Simulation summary

kesterite copper zinc silicon sulfide [I-4, tetragonal] by r²SCAN -> magnetic moment 0.00 μB/formula unit
FeCo5 [P-3m1] by r2SCAN+rVV10 -> magnetic moment 12.35 μB/formula unit